Calculated properties

SrZnMnP₂O₈ (space group No. 2), for T = 300 K by r2SCAN+U → frequency below which heat is carried (50%) 51 cm-1, frequency below which heat is carried (90%) 136 cm-1